DFT results

r²SCAN predicts that Sc<sub>2</sub>S<sub>3</sub> (scandium sesquisulfide) (space group Pnma) has a C<sub>v</sub>(50 K) of 21.5 J/(mol K), a C<sub>v</sub>(100 K) of 61.0 J/(mol K), a C<sub>v</sub>(200 K) of 100.0 J/(mol K), a C<sub>v</sub>(298 K) of 112.5 J/(mol K), a C<sub>v</sub>(600 K) of 121.5 J/(mol K) and a C<sub>v</sub>(1000 K) of 123.5 J/(mol K). r2SCAN+U predicts that NiO<sub>6</sub>SbSr<sub>2</sub> (space group I4/m) has a C<sub>v</sub>(50 K) of 32 J/(mol K), a C<sub>v</sub>(100 K) of 92 J/(mol K), a C<sub>v</sub>(200 K) of 167 J/(mol K), a C<sub>v</sub>(298 K) of 202 J/(mol K), a C<sub>v</sub>(600 K) of 235 J/(mol K) and a C<sub>v</sub>(1000 K) of 244 J/(mol K). r²SCAN gives AgCoCr<sub>4</sub>Se<sub>8</sub> (space group F-43m) a C<sub>v</sub>(50 K) of 97 J/(mol K), a C<sub>v</sub>(100 K) of 218 J/(mol K), a C<sub>v</sub>(200 K) of 305 J/(mol K), a C<sub>v</sub>(298 K) of 328 J/(mol K), a C<sub>v</sub>(600 K) of 344 J/(mol K) and a C<sub>v</sub>(1000 K) of 347 J/(mol K). r²SCAN predicts that MgGeN2 (space group Cm) has a C<sub>v</sub>(50 K) of 4.8 J/(mol K), a C<sub>v</sub>(100 K) of 20.4 J/(mol K), a C<sub>v</sub>(200 K) of 49.2 J/(mol K), a C<sub>v</sub>(298 K) of 68.0 J/(mol K), a C<sub>v</sub>(600 K) of 89.6 J/(mol K) and a C<sub>v</sub>(1000 K) of 96.0 J/(mol K). r2SCAN+rVV10 predicts that Ga<sub>2</sub>Se<sub>2</sub>SrTe<sub>2</sub> (space group Cccm) has a C<sub>v</sub>(50 K) of 76.3 J/(mol K), a C<sub>v</sub>(100 K) of 128.8 J/(mol K), a C<sub>v</sub>(200 K) of 159.6 J/(mol K), a C<sub>v</sub>(298 K) of 167.3 J/(mol K), a C<sub>v</sub>(600 K) of 172.9 J/(mol K) and a C<sub>v</sub>(1000 K) of 174.3 J/(mol K). r²SCAN gives BiO<sub>3</sub>Y (space group C2/c) a C<sub>v</sub>(50 K) of 25.5 J/(mol K), a C<sub>v</sub>(100 K) of 52.0 J/(mol K), a C<sub>v</sub>(200 K) of 87.0 J/(mol K), a C<sub>v</sub>(298 K) of 103.5 J/(mol K), a C<sub>v</sub>(600 K) of 118.5 J/(mol K) and a C<sub>v</sub>(1000 K) of 122.5 J/(mol K). r2SCAN+rVV10 predicts that Ba<sub>2</sub>InLuSe<sub>5</sub> (space group Cmc2<sub>1</sub>) has a C<sub>v</sub>(50 K) of 104.4 J/(mol K), a C<sub>v</sub>(100 K) of 174.6 J/(mol K), a C<sub>v</sub>(200 K) of 209.7 J/(mol K), a C<sub>v</sub>(298 K) of 217.8 J/(mol K), a C<sub>v</sub>(600 K) of 222.3 J/(mol K) and a C<sub>v</sub>(1000 K) of 224.1 J/(mol K). r²SCAN predicts that AlCuMn<sub>4</sub>Se<sub>8</sub> (space group F-43m) has a C<sub>v</sub>(50 K) of 116 J/(mol K), a C<sub>v</sub>(100 K) of 234 J/(mol K), a C<sub>v</sub>(200 K) of 311 J/(mol K), a C<sub>v</sub>(298 K) of 330 J/(mol K), a C<sub>v</sub>(600 K) of 344 J/(mol K) and a C<sub>v</sub>(1000 K) of 347 J/(mol K). r²SCAN predicts that Si (silicon) (space group C2/m) has a C<sub>v</sub>(50 K) of 2.4 J/(mol K), a C<sub>v</sub>(100 K) of 7.5 J/(mol K), a C<sub>v</sub>(200 K) of 15.7 J/(mol K), a C<sub>v</sub>(298 K) of 19.8 J/(mol K), a C<sub>v</sub>(600 K) of 23.5 J/(mol K) and a C<sub>v</sub>(1000 K) of 24.4 J/(mol K). In the lab, Si (Fd-3m) shows a heat capacity of 20 J/(mol K) (at STP). r²SCAN gives ordered Hf<sub>0.5</sub>Zr<sub>0.5</sub>O<sub>2</sub> (space group I4<sub>1</sub>md) a C<sub>v</sub>(50 K) of 9.3 J/(mol K), a C<sub>v</sub>(100 K) of 23.7 J/(mol K), a C<sub>v</sub>(200 K) of 44.7 J/(mol K), a C<sub>v</sub>(298 K) of 56.7 J/(mol K), a C<sub>v</sub>(600 K) of 69.0 J/(mol K) and a C<sub>v</sub>(1000 K) of 72.6 J/(mol K). r²SCAN predicts that Ir<sub>7</sub>Sc<sub>4</sub>Si<sub>6</sub> (space group Im-3m) has a C<sub>v</sub>(50 K) of 90 J/(mol K), a C<sub>v</sub>(100 K) of 216 J/(mol K), a C<sub>v</sub>(200 K) of 338 J/(mol K), a C<sub>v</sub>(298 K) of 381 J/(mol K), a C<sub>v</sub>(600 K) of 413 J/(mol K) and a C<sub>v</sub>(1000 K) of 420 J/(mol K). r2SCAN+rVV10 gives AlCu<sub>2</sub>GaTe<sub>4</sub> (space group I-4) a C<sub>v</sub>(50 K) of 76.8 J/(mol K), a C<sub>v</sub>(100 K) of 137.6 J/(mol K), a C<sub>v</sub>(200 K) of 178.4 J/(mol K), a C<sub>v</sub>(298 K) of 189.6 J/(mol K), a C<sub>v</sub>(600 K) of 196.8 J/(mol K) and a C<sub>v</sub>(1000 K) of 198.4 J/(mol K). r2SCAN+rVV10 predicts that Ca<sub>3</sub>Bi<sub>2</sub> (calcium bismuthide) (space group P-3m1) has a C<sub>v</sub>(50 K) of 59.0 J/(mol K), a C<sub>v</sub>(100 K) of 96.5 J/(mol K), a C<sub>v</sub>(200 K) of 116.5 J/(mol K), a C<sub>v</sub>(298 K) of 121.0 J/(mol K), a C<sub>v</sub>(600 K) of 123.5 J/(mol K) and a C<sub>v</sub>(1000 K) of 124.5 J/(mol K). r²SCAN predicts that CoNb<sub>4</sub>S<sub>8</sub> (space group P6<sub>3</sub>/mmc) has a C<sub>v</sub>(50 K) of 40 J/(mol K), a C<sub>v</sub>(100 K) of 129 J/(mol K), a C<sub>v</sub>(200 K) of 242 J/(mol K), a C<sub>v</sub>(298 K) of 282 J/(mol K), a C<sub>v</sub>(600 K) of 313 J/(mol K) and a C<sub>v</sub>(1000 K) of 320 J/(mol K). r2SCAN+rVV10 gives ordered WSe<sub>1.5</sub>S<sub>0.5</sub> (space group P-6m2) a C<sub>v</sub>(50 K) of 14.4 J/(mol K), a C<sub>v</sub>(100 K) of 38.1 J/(mol K), a C<sub>v</sub>(200 K) of 60.6 J/(mol K), a C<sub>v</sub>(298 K) of 67.8 J/(mol K), a C<sub>v</sub>(600 K) of 72.9 J/(mol K) and a C<sub>v</sub>(1000 K) of 74.1 J/(mol K). r²SCAN gives Bi<sub>2</sub>ClLuO<sub>4</sub> (space group P4/mmm) a C<sub>v</sub>(50 K) of 48.0 J/(mol K), a C<sub>v</sub>(100 K) of 94.4 J/(mol K), a C<sub>v</sub>(200 K) of 145.6 J/(mol K), a C<sub>v</sub>(298 K) of 169.6 J/(mol K), a C<sub>v</sub>(600 K) of 191.2 J/(mol K) and a C<sub>v</sub>(1000 K) of 196.0 J/(mol K). r2SCAN+rVV10 predicts that Zn2Sn2Sb3As (space group C2) has a C<sub>v</sub>(50 K) of 80.0 J/(mol K), a C<sub>v</sub>(100 K) of 143.2 J/(mol K), a C<sub>v</sub>(200 K) of 181.6 J/(mol K), a C<sub>v</sub>(298 K) of 191.2 J/(mol K), a C<sub>v</sub>(600 K) of 197.6 J/(mol K) and a C<sub>v</sub>(1000 K) of 198.4 J/(mol K). r²SCAN predicts that columbite-type calcium metaniobate (CaNb2O6) has a C<sub>v</sub>(50 K) of 21.6 J/(mol K), a C<sub>v</sub>(100 K) of 69.3 J/(mol K), a C<sub>v</sub>(200 K) of 135.0 J/(mol K), a C<sub>v</sub>(298 K) of 169.2 J/(mol K), a C<sub>v</sub>(600 K) of 206.1 J/(mol K) and a C<sub>v</sub>(1000 K) of 217.8 J/(mol K). Experimentally, it has a heat capacity of 171.8 J/(mol K) (298.15 K). r²SCAN gives A15 RhV<sub>3</sub> a C<sub>v</sub>(50 K) of 12.4 J/(mol K), a C<sub>v</sub>(100 K) of 47.6 J/(mol K), a C<sub>v</sub>(200 K) of 80.8 J/(mol K), a C<sub>v</sub>(298 K) of 90.4 J/(mol K), a C<sub>v</sub>(600 K) of 97.2 J/(mol K) and a C<sub>v</sub>(1000 K) of 98.8 J/(mol K). r²SCAN predicts that BaNiSn<sub>3</sub> (space group I4mm) has a C<sub>v</sub>(50 K) of 59.5 J/(mol K), a C<sub>v</sub>(100 K) of 99.0 J/(mol K), a C<sub>v</sub>(200 K) of 117.5 J/(mol K), a C<sub>v</sub>(298 K) of 121.5 J/(mol K), a C<sub>v</sub>(600 K) of 124.0 J/(mol K) and a C<sub>v</sub>(1000 K) of 124.5 J/(mol K). r2SCAN+rVV10 gives AgAsBa<sub>2</sub> (space group Fm-3m) a C<sub>v</sub>(50 K) of 66.8 J/(mol K), a C<sub>v</sub>(100 K) of 89.2 J/(mol K), a C<sub>v</sub>(200 K) of 96.8 J/(mol K), a C<sub>v</sub>(298 K) of 98.4 J/(mol K), a C<sub>v</sub>(600 K) of 99.6 J/(mol K) and a C<sub>v</sub>(1000 K) of 99.6 J/(mol K). r²SCAN gives Zn3InAlO6 (space group R3m) a C<sub>v</sub>(50 K) of 31 J/(mol K), a C<sub>v</sub>(100 K) of 81 J/(mol K), a C<sub>v</sub>(200 K) of 163 J/(mol K), a C<sub>v</sub>(298 K) of 209 J/(mol K), a C<sub>v</sub>(600 K) of 255 J/(mol K) and a C<sub>v</sub>(1000 K) of 267 J/(mol K). r2SCAN+rVV10 gives C<sub>3</sub>H<sub>5</sub>N<sub>9</sub> (space group P-1) a C<sub>v</sub>(50 K) of 37 J/(mol K), a C<sub>v</sub>(100 K) of 71 J/(mol K), a C<sub>v</sub>(200 K) of 117 J/(mol K), a C<sub>v</sub>(298 K) of 162 J/(mol K), a C<sub>v</sub>(600 K) of 270 J/(mol K) and a C<sub>v</sub>(1000 K) of 340 J/(mol K). r²SCAN predicts that Ba<sub>3</sub>O<sub>9</sub>Sc<sub>2</sub>Te (space group P6<sub>3</sub>mc) has a C<sub>v</sub>(50 K) of 70 J/(mol K), a C<sub>v</sub>(100 K) of 150 J/(mol K), a C<sub>v</sub>(200 K) of 250 J/(mol K), a C<sub>v</sub>(298 K) of 300 J/(mol K), a C<sub>v</sub>(600 K) of 351 J/(mol K) and a C<sub>v</sub>(1000 K) of 366 J/(mol K).